{"formula": "Y₄BiSe₂", "sg": "#63", "xc": "r2SCAN+rVV10", "principal EFG component V_zz at the Bi site [×10²¹ V/m²]": -31.6, "asymmetry parameter of the electric field gradient at Bi": 0.91, "absolute value of eQV_zz/h at the bismuth nucleus [MHz]": 322, "highest-frequency Bi NQR line [MHz]": 49.9, "principal EFG component V_zz at the Se site [×10²¹ V/m²]": -3.25, "asymmetry parameter of the electric field gradient at Se": 0.64}
{"formula": "KTlCo₂Cl₆", "sg": "#15", "xc": "r2SCAN+U+rVV10", "E_hull [meV atom⁻¹]": 65, "density [g/cm3]": 3.36, "formation energy E_f calculated with spin–orbit coupling (SOC) [eV atom⁻¹]": -1.252}
{"formula": "PdTa₂S₄TeSe", "sg": "#8", "xc": "DFT-LDA", "remark": "doubtful: it includes the strain energy of another functional's geometry", "alloy formation enthalpy from the C2/m parent compounds PdTa₂S₄Se₂ and PdTa₂S₄Te₂ [meV atom⁻¹]": 0.959}
{"formula": "perovskite BaZrS3", "sg": "Pnma", "xc": "HSE", "enthalpy of formation [eV atom⁻¹]": -2.0}
{"formula": "La₂CoN₃", "sg": "#71", "xc": "r²SCAN", "largest site-resolved magnetic moment [Bohr magnetons]": 1.53, "magnetisation μ_0M [T]": 0.28, "magnitude of the spin polarization at the Fermi level [%]": 68, "magnetic energy difference ΔE = E_other − E_FM (lowest-energy other order) [meV per magnetic atom]": 9}
{"formula": "AgMnIn4S8", "sg": "R3m", "xc": "r²SCAN", "shortest Mn–S distance [angstrom]": 2.44, "shortest Ag–S distance [angstrom]": 2.48, "shortest In–S distance [angstrom]": 2.51}
{"formula": "Ca₃WO₆ (tricalcium tungstate)", "sg": "#148", "case": "Caᵢ defect, under the most favorable growth conditions for the defect", "xc": "r2SCAN with HSE06 band edges", "remark": "further charges may be stable", "formation energy in the +2 charge state with the Fermi level at the valence band maximum [eV]": -4.23, "formation energy in the +1 charge state with the Fermi level at the valence band maximum [eV]": -0.50}
{"formula": "CaPtH₂F₈", "sg": "#12", "xc": "r2SCAN with spin–orbit coupling", "valence-band spin splitting [meV]": 0.00, "α (VB spin splitting) [eV Å]": 0.00, "SOC-induced conduction-band spin splitting [meV]": 0.00, "k-linear conduction-band spin-splitting coefficient [eV Å]": 0.00}
{"formula": "CsB₉H₁₄ (cesium tetradecahydrononaborate)", "sg": "#2", "xc": "r²SCAN", "Cs 5p orbital occupancy per atom": 6.0, "band center ε_5p − E_VBM of occupied Cs states [eV]": -7.37, "B 2p orbital occupancy per atom": 2.5, "band center ε_2p − E_VBM of occupied B states [eV]": -3.70, "H 1s orbital occupancy per atom": 0.9, "band center ε_1s − E_VBM of occupied H states [eV]": -3.90}
{"formula": "Hg3ZnS4", "sg": "Cm", "case": "(010) surface, 6.1 Å film", "xc": "HISS+SOC", "remark": "doubtful: it includes the strain energy of another functional's geometry", "surface formation energy [J/m2]": 0.3}
{"formula": "CaRh4Bi12", "sg": "Im-3", "xc": "r2SCAN+rVV10", "principal EFG component V_zz at the Ca site [×10²¹ V/m²]": 0.00, "principal EFG component V_zz at the Bi site [×10²¹ V/m²]": -31.5, "asymmetry parameter of the electric field gradient at Bi": 0.24, "absolute value of eQV_zz/h at the bismuth nucleus [MHz]": 321, "highest-frequency Bi NQR line [MHz]": 53.3}
{"formula": "CaTi on top of a-SiO₂", "xc": "r²SCAN", "remark": "a learned potential made the glass", "effective gate work function φ_m,eff [eV]": 3.031, "work function of the separated electrode [eV]": 2.736}
{"formula": "cubic TiN(100) with a CsCl-type NdZn(110) overlayer, coincidence cell 2", "xc": "r2SCAN+rVV10", "work of separation (WoS) [J/m2]": 1.80, "shortest interatomic distance across the interface [angstrom]": 2.13, "Φ(NdZn) − Φ(TiN) [eV]": 0.584}
{"formula": "Cr3MoSe8", "sg": "Pm", "case": "at 600 K", "xc": "r2SCAN+rVV10", "phonon frequency below which 50% of the heat is carried [cm-1]": 64, "phonon frequency below which 90% of the heat is carried [cm-1]": 111}
{"formula": "KYIn₂I₆", "sg": "#146", "case": "Vac_{In}⁰ defect (site 2 of 2), 30-site supercell", "xc": "WC", "computed largest energy gap near the Fermi level [eV]": 2.006, "computed energy gap between occupied and unoccupied states [eV]": 0.070}
{"formula": "FePd₈Au₃", "sg": "#2", "xc": "r²SCAN", "enthalpy of formation [eV atom⁻¹]": -0.1}
{"formula": "HgCd₂S₃", "sg": "#36", "case": "conduction-band electrons", "xc": "r2SCAN with spin–orbit coupling", "Seebeck coefficient at 300 K and a carrier concentration of 1e+18 cm⁻³ [uV/K]": -228, "Seebeck coefficient at 300 K and a carrier concentration of 1e+19 cm⁻³ [uV/K]": -81, "Seebeck coefficient at 300 K and a carrier concentration of 1e+20 cm⁻³ [uV/K]": -23}
{"formula": "monoclinic SrGa₄O₇(100) with a C49 ZrSi₂(001) overlayer, coincidence cell 2", "xc": "r2SCAN+rVV10", "shortest interatomic distance across the interface [angstrom]": 1.82, "interface dipole [eV]": -0.833}
{"formula": "Ba₄Nd₂Cd₃Se₁₀", "sg": "#36", "xc": "r2SCAN+rVV10", "effective electron mass in the a direction [m0]": 0.29, "effective electron mass in the c direction [m0]": 0.51, "electron mass parallel to the b-axis [m0]": 1.3}
{"formula": "NaMn2VF8", "sg": "Cmmm", "xc": "r2SCAN+U", "average volume per atom [Å³ per atom]": 13}
{"formula": "Cs₂HgBr₄ (cesium tetrabromomercurate)", "sg": "#14", "xc": "HSE", "computed electronic band gap [eV]": 3.7}
{"formula": "Cr₃Sn on top of a-HfO₂", "xc": "r²SCAN", "remark": "a learned potential made the glass", "work function of the separated electrode [eV]": 4.388, "ideal work of separation with unrelaxed surfaces [J/m2]": 0.633}
{"formula": "Y4SiAsTe2", "sg": "P2/m", "xc": "r2SCAN+rVV10", "L* value": 65, "CIELAB red-green coordinate a*": 1, "CIELAB b*": 1, "CIELAB chroma C*": 2}
{"formula": "Na₂ZnB₂O₅", "sg": "#15", "xc": "r²SCAN", "mean Bader charge on sodium atoms [e]": 0.89, "mean Bader charge on zinc atoms [e]": 1.31, "mean Bader charge on boron atoms [e]": 2.41, "mean Bader charge on oxygen atoms [e]": -1.58}
{"formula": "KZnP", "case": "(11-20) film, about 10 Å thick (on the ordered crystal's own axes), with Na for the outermost K", "xc": "r²SCAN", "conduction band minimum below the vacuum level [eV]": 2.3}
{"formula": "Cu₂ZnSnSe₂S₂", "sg": "#35", "xc": "mBEEF", "remark": "doubtful: it includes the strain energy of another functional's geometry", "enthalpy of formation [eV atom⁻¹]": -0.4}
{"formula": "Ti₅Zn₆In", "sg": "#71", "xc": "r²SCAN", "DOS at E_F [per eV per atom]": 0.40}
{"formula": "SrBeAsF", "sg": "P4/nmm", "xc": "r²SCAN", "enthalpy of formation [eV atom⁻¹]": -2.1}
{"formula": "Ba₄Mn₂ScSbO₁₀F", "sg": "#109", "xc": "HSE", "computed minimum vertical gap between the valence and conduction bands [eV]": 2.45}
{"formula": "zinc-blende BeTe(110) with a tetragonal Ta₂B(001) overlayer, coincidence cell 2", "xc": "r2SCAN+rVV10", "shortest interatomic distance across the interface [angstrom]": 2.49, "interface dipole [eV]": 0.698}
{"formula": "CaZrO₃ (calcium zirconate)", "sg": "#148", "xc": "r²SCAN", "remark": "without LO-TO splitting", "maximum zone-center phonon frequency (no LO-TO splitting) [cm-1]": 654}
{"formula": "Sc3Ni20B6", "sg": "Fm-3m", "case": "neutral Sc vacancy, site 4a at 0 0 0, Sc-rich", "xc": "r²SCAN", "unrelaxed defect formation energy [eV]": 3.46, "ΔM_net [Bohr magnetons]": 0.0}